Calculated properties

compound & symmetry & functional & result \\
\hline
LiScTeSe & P3m1 & r2SCAN & volume of the unit cell 102.4 Å³; number of formula units Z 1; volume per atom 25.61 Å³ \\
Bi2CuInO6 & P-1 & HSE06+D3 & unit cell volume 508.8 Å³; number of formula units Z 4 \\
Cu4Al4TeSe3S4 & P1 & PBEsol & unit cell volume 324.0 Å³; number of atoms in the cell 16 \\
B2 YRh & - & SCAN & unit cell volume (Z = 1) 39.40 Å³ \\
Ni3CuAs2Se2 & P-3m1 & r2SCAN & unit cell volume 120.7 Å³; number of formula units Z 1 \\
chalcopyrite CdGeAs2 & - & revPBE & cell volume 430.6 Å³; number of atoms in the cell 16 \\
calcium copper nickel silicide (Ca2CuNiSi4) & Imm2 & HSE06 & conventional cell volume (Z = 4) 572.8 Å³ \\
sodium lithium sulfide (NaLi3S2) & P-4m2 & r²SCAN+D3(BJ) & unit-cell volume 102.8 Å³; number of formula units Z 1 \\
V2AlO6 & C2/m & r2SCAN & volume of the conventional unit cell (Z = 2) 216.7 Å³ \\
lithium manganese tin oxide (Li2MnSnO4) & I-4m2 & r²SCAN+U & volume of the unit cell 166.4 Å³; number of formula units Z 2 \\
Ta3Sn intermetallic & Pm-3n & r2SCAN & unit-cell volume (8 atoms) 148.8 Å³; volume per atom 18.60 Å³ \\
BaMgAgGa & R3m & PBEsol & cell volume (hexagonal axes) 328.8 Å³; number of formula units Z 3 \\
ordered Si0.5Ge2.5P4 & Pm & PBEsol & unit-cell volume (14 atoms) 316.5 Å³ \\
La6GeAs3S2 & C2/m & r²SCAN+rVV10 & unit cell volume (Z = 2) 679.7 Å³ \\
lithium aluminum oxide (LiAlO2) & Fd-3m & r2SCAN & cell volume (64 atoms) 505.6 Å³ \\
PbGe2Si7 & R3m & PET-OMat-S (machine-learned potential) & volume of the conventional unit cell (hexagonal axes, Z = 3) 684.8 Å³ \\